Simulation summary

Crystal	Space group	Theory	Result
Ba2FeSiO6	P21	DFT (r2SCAN)	unit cell volume 330.0 Å³; number of atoms in the cell 20
NiRuW₂	P4/mmm	r2SCAN+rVV10	unit cell volume 55.10 Å³; number of atoms in the cell 4; volume per atom 13.78 Å³
InPd₂Dy	Fm3̄m	DFT (r2SCAN)	unit cell volume 306.2 Å³; number of formula units Z 4
LiNbO3-type ZnGeO₃	R3c	rigid-ion Morse (force field)	unit cell volume (hexagonal axes, 30 atoms) 283.4 Å³
rocksalt MnS	-	SCAN	unit cell volume (8 atoms) 136.8 Å³
NaCaAs	P4/nmm	PET-OMAD-S+D3(BJ) (machine-learned potential)	unit cell volume 164.4 Å³; number of formula units Z 2
KAsSe₂	Cc	vdW-DF3-opt2	unit cell volume (Z = 8) 960.6 Å³
Hg₃MgS₂SeTe	Cm	HISS	unit cell volume 444.2 Å³; number of formula units Z 2
Te₆As₇P	Pm	rev-vdW-DF2	unit cell volume (14 atoms) 357.6 Å³
Ag	Cmcm	MACE-MPA-0 (machine-learned potential)	unit cell volume (4 atoms) 72.10 Å³; volume per atom 18.02 Å³
BiCd₃I₃	Pm	DFT (PBEsol)	unit cell volume (7 atoms) 293.3 Å³; volume per atom 41.89 Å³
Ag₂CuAu₃	C2/m	DFT (r2SCAN)	unit cell volume 197.7 Å³; number of atoms in the cell 12